Calculated properties

Sr4MgSb3O12 [Im-3m] / DFT (r2SCAN) / elastic constant C$_{11}$ 273 GPa / elastic constant C$_{12}$ 78.8 GPa / elastic constant C$_{44}$ 85.5 GPa